Simulation summary

| formula | space group | theory | result |
|---|---|---|---|
| orthorhombic La3Ti2TaO11 | Pmc2_1, no. 26 | DFT-r2SCAN | field gradient Vzz (Ta) -8.17 ×10²¹ V/m²; field gradient's asymmetry (Ta) 0.70; quadrupole coupling size (Ta) 627 MHz; highest NQR line (Ta) 127 MHz |
| tetragonal ScZr2Fe3 | P4/mmm, no. 123 | DFT-r2SCAN | field gradient Vzz (Sc) 0.00 ×10²¹ V/m²; field gradient Vzz (Zr) 2.46 ×10²¹ V/m²; field gradient's asymmetry (Zr) 0.00; quadrupole coupling size (Zr) 10.5 MHz; highest NQR line (Zr) 3.14 MHz |
| Mg16Al12P | R3m | DFT-r2SCAN | field gradient Vzz (P) -6.52 ×10²¹ V/m²; field gradient's asymmetry (P) 0.00 |
| Rb2GdInO4 | P-3m1 | DFT-r2SCAN | field gradient Vzz (Rb) -13.2 ×10²¹ V/m²; field gradient's asymmetry (Rb) 0.00; quadrupole coupling size (Rb) 42.5 MHz; highest NQR line (Rb) 21.2 MHz; field gradient Vzz (Gd) 13.9 ×10²¹ V/m²; field gradient's asymmetry (Gd) 0.01 |
| orthorhombic Y2ScGe2 | Immm, no. 71 | DFT-r2SCAN | field gradient Vzz (Y) -2.03 ×10²¹ V/m²; field gradient's asymmetry (Y) 0.80; field gradient Vzz (Sc) 3.33 ×10²¹ V/m²; field gradient's asymmetry (Sc) 0.33; quadrupole coupling size (Sc) 17.7 MHz; highest NQR line (Sc) 3.75 MHz |
| orthorhombic BaYAgSe3 | Cmcm, no. 63 | r2SCAN+rVV10 | field gradient Vzz (Y) 2.40 ×10²¹ V/m²; field gradient's asymmetry (Y) 0.12 |
| CaHf2WO8 | Cmmm | DFT-r2SCAN | field gradient Vzz (Ca) 4.69 ×10²¹ V/m²; field gradient's asymmetry (Ca) 0.88; quadrupole coupling size (Ca) 4.63 MHz; highest NQR line (Ca) 0.908 MHz; field gradient Vzz (Hf) 18.5 ×10²¹ V/m²; field gradient's asymmetry (Hf) 0.49 |
| monoclinic Ca8ZnAl2 | C2/m, no. 12 | DFT-r2SCAN | field gradient Vzz (Al) -1.39 ×10²¹ V/m²; field gradient's asymmetry (Al) 0.65; quadrupole coupling size (Al) 4.91 MHz; highest NQR line (Al) 1.38 MHz |
| rhombohedral Ba2Pd6ZnIn | R-3, no. 148 | DFT-r2SCAN | field gradient Vzz (Ba) -7.65 ×10²¹ V/m²; field gradient's asymmetry (Ba) 0.00; quadrupole coupling size (Ba) 43.7 MHz; highest NQR line (Ba) 21.8 MHz; field gradient Vzz (Pd) 10.4 ×10²¹ V/m²; field gradient's asymmetry (Pd) 0.29 |
| monoclinic CsBC2F8 | P2_1/m, no. 11 | DFT-r2SCAN | field gradient Vzz (Cs) 4.72 ×10²¹ V/m²; field gradient's asymmetry (Cs) 0.98; quadrupole coupling size (Cs) 0.392 MHz; highest NQR line (Cs) 0.075 MHz; field gradient Vzz (B) -1.20 ×10²¹ V/m²; field gradient's asymmetry (B) 0.85 |
| cubic Ti6IrIn | Pm-3, no. 200 | DFT-r2SCAN | field gradient Vzz (Ti) -4.51 ×10²¹ V/m²; field gradient's asymmetry (Ti) 0.66; quadrupole coupling size (Ti) 26.9 MHz; highest NQR line (Ti) 5.50 MHz; field gradient Vzz (In) 0.45 ×10²¹ V/m²; field gradient's asymmetry (In) 0.00 |
| orthorhombic FrCuScF6 | Imma, no. 74 | DFT-r2SCAN | field gradient Vzz (Fr) 7.60 ×10²¹ V/m²; field gradient's asymmetry (Fr) 0.54; field gradient Vzz (Cu) 28.0 ×10²¹ V/m²; field gradient's asymmetry (Cu) 0.02; quadrupole coupling size (Cu) 149 MHz; highest NQR line (Cu) 74.5 MHz |
| monoclinic (NH4)2InF5 | C2/c, no. 15 | r2SCAN+rVV10 | field gradient Vzz (N) -0.22 ×10²¹ V/m²; field gradient's asymmetry (N) 0.58; quadrupole coupling size (N) 0.108 MHz; highest NQR line (N) 0.096 MHz; field gradient Vzz (In) 7.77 ×10²¹ V/m²; field gradient's asymmetry (In) 0.14 |
| orthorhombic YScPtCu | Amm2, no. 38 | DFT-r2SCAN | field gradient Vzz (Y) -3.81 ×10²¹ V/m²; field gradient's asymmetry (Y) 0.08; field gradient Vzz (Sc) 1.96 ×10²¹ V/m²; field gradient's asymmetry (Sc) 0.07; quadrupole coupling size (Sc) 10.4 MHz; highest NQR line (Sc) 2.23 MHz |
| K2WF7 | C2/c | r2SCAN+U | field gradient Vzz (K) 1.99 ×10²¹ V/m²; field gradient's asymmetry (K) 0.17; quadrupole coupling size (K) 2.90 MHz; highest NQR line (K) 1.46 MHz; field gradient Vzz (W) 28.0 ×10²¹ V/m²; field gradient's asymmetry (W) 0.12 |
| Hf2ON2 | P2/c | DFT-r2SCAN | field gradient Vzz (O) -2.65 ×10²¹ V/m²; field gradient's asymmetry (O) 0.42; quadrupole coupling size (O) 1.64 MHz; highest NQR line (O) 0.477 MHz |
| trigonal Ba6PtAgIn | P312, no. 149 | DFT-r2SCAN | field gradient Vzz (In) 5.38 ×10²¹ V/m²; field gradient's asymmetry (In) 0.00; quadrupole coupling size (In) 100 MHz; highest NQR line (In) 16.7 MHz |
| monoclinic C14H12Br2O6Zn | C2/c, no. 15 | r2SCAN+rVV10 | field gradient Vzz (Zn) 7.66 ×10²¹ V/m²; field gradient's asymmetry (Zn) 0.10; quadrupole coupling size (Zn) 22.6 MHz; highest NQR line (Zn) 6.76 MHz; field gradient Vzz (Br) 73.2 ×10²¹ V/m²; field gradient's asymmetry (Br) 0.11 |
| orthorhombic TlBiHgTe3 | Cmcm, no. 63 | r2SCAN+rVV10 | field gradient Vzz (Tl) -2.56 ×10²¹ V/m²; field gradient Vzz (Bi) 19.2 ×10²¹ V/m²; field gradient's asymmetry (Bi) 0.16; quadrupole coupling size (Bi) 195 MHz; highest NQR line (Bi) 32.5 MHz |
| monoclinic CaRh3O6 | P2_1/m, no. 11 | DFT-r2SCAN | field gradient Vzz (Ca) -1.09 ×10²¹ V/m²; field gradient's asymmetry (Ca) 0.71; quadrupole coupling size (Ca) 1.08 MHz; highest NQR line (Ca) 0.219 MHz |
| orthorhombic Y5PdGa2 | Pbam, no. 55 | DFT-r2SCAN | field gradient Vzz (Pd) -9.64 ×10²¹ V/m²; field gradient's asymmetry (Pd) 0.88; quadrupole coupling size (Pd) 154 MHz; highest NQR line (Pd) 41.5 MHz; field gradient Vzz (Ga) 6.19 ×10²¹ V/m²; field gradient's asymmetry (Ga) 0.17 |
| monoclinic Bi2NiMnO6 | C2/c, no. 15 | r2SCAN+U | field gradient Vzz (Bi) -29.9 ×10²¹ V/m²; field gradient's asymmetry (Bi) 0.18; quadrupole coupling size (Bi) 305 MHz; highest NQR line (Bi) 50.6 MHz; field gradient Vzz (Ni) -0.95 ×10²¹ V/m²; field gradient's asymmetry (Ni) 0.16 |
| monoclinic Ti3NbO8 | P2/m, no. 10 | r2SCAN+U | field gradient Vzz (Nb) -1.81 ×10²¹ V/m²; field gradient's asymmetry (Nb) 0.82; quadrupole coupling size (Nb) 14.0 MHz; highest NQR line (Nb) 2.20 MHz |
| monoclinic C15H14N2O3 | C2/c, no. 15 | r2SCAN+rVV10 | field gradient Vzz (N) -7.24 ×10²¹ V/m²; field gradient's asymmetry (N) 0.04; quadrupole coupling size (N) 3.58 MHz; highest NQR line (N) 2.72 MHz |
| orthorhombic SrYAgS3 | Pnma, no. 62 | DFT-r2SCAN | field gradient Vzz (Y) 3.52 ×10²¹ V/m²; field gradient's asymmetry (Y) 0.38 |
| tetragonal Mg2Ga3 | P4/mbm, no. 127 | DFT-r2SCAN | field gradient Vzz (Mg) 0.79 ×10²¹ V/m²; field gradient's asymmetry (Mg) 0.32; quadrupole coupling size (Mg) 3.78 MHz; highest NQR line (Mg) 1.11 MHz |
| scheelite-type ScVO4 | I4_1/a, no. 88 | DFT-r2SCAN | field gradient Vzz (Sc) -0.60 ×10²¹ V/m²; field gradient's asymmetry (Sc) 0.00; quadrupole coupling size (Sc) 3.19 MHz; highest NQR line (Sc) 0.685 MHz; field gradient Vzz (V) 6.66 ×10²¹ V/m²; field gradient's asymmetry (V) 0.00 |
| HfCoIr | Imma | DFT-r2SCAN | field gradient Vzz (Co) -6.09 ×10²¹ V/m² |
| monoclinic NaZnZr2F11 | C2/m, no. 12 | DFT-r2SCAN | field gradient Vzz (Na) 1.83 ×10²¹ V/m²; field gradient's asymmetry (Na) 0.12; quadrupole coupling size (Na) 4.60 MHz; highest NQR line (Na) 2.30 MHz; field gradient Vzz (Zn) 1.25 ×10²¹ V/m²; field gradient's asymmetry (Zn) 0.34 |
| Ir2WAl | P4/mmm | DFT-r2SCAN | field gradient Vzz (W) 6.18 ×10²¹ V/m²; field gradient's asymmetry (W) 0.00; field gradient Vzz (Al) -0.14 ×10²¹ V/m²; field gradient's asymmetry (Al) 0.00; quadrupole coupling size (Al) 0.514 MHz; highest NQR line (Al) 0.154 MHz |
| monoclinic V6W3Ru | P2_1/m, no. 11 | DFT-r2SCAN | field gradient Vzz (Ru) -2.17 ×10²¹ V/m²; field gradient's asymmetry (Ru) 0.30; quadrupole coupling size (Ru) 24.1 MHz; highest NQR line (Ru) 7.11 MHz |
| rhombohedral Ba7Al(BO3)6 | R-3, no. 148 | DFT-r2SCAN | field gradient Vzz (Al) -0.02 ×10²¹ V/m²; field gradient Vzz (B) 2.60 ×10²¹ V/m²; field gradient's asymmetry (B) 0.16; quadrupole coupling size (B) 2.55 MHz; highest NQR line (B) 1.28 MHz |